r²SCAN predicts that ZnGa26N27 in F-43m has a net moment of 0.00 μB per formula unit.
r²SCAN predicts that O₆Pb₂SbYb in C2/m has a net moment of 1.0 μB/formula unit.
r²SCAN gives MgO₂V in P2/c a magnetic moment of 0.00 μB/formula unit.
r²SCAN+U predicts that FeO₆Sb₃ in Cmc2₁ has a net moment of 0.00 μB/formula unit.
r²SCAN predicts that Hf₂N₂Te in P4₂/nmc has a net moment of 0.00 μB per formula unit.
r²SCAN predicts that CdCu₄Ho in F-43m (remark: 4f moments left out) has a net moment of 0.00 μB per formula unit.
r²SCAN+rVV10 gives Pb2Se5 in P1 a net magnetic moment of 0.00 μB/formula unit.
r²SCAN predicts that Ga₂OTi₆ in P-3m1 has a net magnetic moment of 0.00 μB/formula unit.
PBE+U gives KMnCrF6 in Imma (remark: another spin order may be lower) a net magnetic moment of 8.00 μB/formula unit.
r²SCAN+rVV10 gives Ga₂Se₅ in C2/m a magnetic moment per formula unit of 0.00 μB.
r²SCAN gives TlAlO2 in R-3m a magnetic moment of 0.00 μB/formula unit.
r²SCAN gives AuInTi₂ in Pmmn a magnetic moment of 0.00 μB/formula unit.
r²SCAN+U gives Fe₂O₁₀Se₃ in C2/c a total magnetic moment per formula unit of 0.00 μB.
GGA-PBEsol predicts that AlFe₂GaNi₂Ti₂ in P-4m2 (remark: other calculations of this phase find no net moment) has a net magnetic moment per formula unit of 1.16 μB.
GGA-PBEsol gives Chevrel-phase Mo₆NpSe₈ (remark: other calculations of this phase find no net moment) a magnetic moment per formula unit of 3.33 μB.
r²SCAN predicts that Cs₂I in P4₂/mnm has a total spin moment of 0.60 μB per formula unit.
GGA-PBE predicts that CuLaPd₂ in Cmcm has a net magnetic moment per formula unit of 0.00 μB.
r²SCAN gives Ga₃Ge₂Lu₃Ni in P-62m a net magnetic moment of 0.00 μB per formula unit.
rev-vdW-DF2 gives InSeTe₂ in P2₁/m a net moment of 0.00 μB/formula unit.
r²SCAN+rVV10 predicts that BeHN₂ORe in R3m has a total spin moment per formula unit of 0.00 μB.
r²SCAN+rVV10 predicts that AsSc₂Se in P6₃/mmc has a net moment of 0.00 μB per formula unit.
r²SCAN+rVV10 gives CuSnP in P3m1 a net magnetic moment of 0.00 μB per formula unit.
r²SCAN gives Eu2Be3SiP2 in P3m1 a total magnetic moment of 14.03 μB per formula unit.
r²SCAN+rVV10 predicts that AgNO₃ phase II has a net magnetic moment of 0.00 μB/formula unit.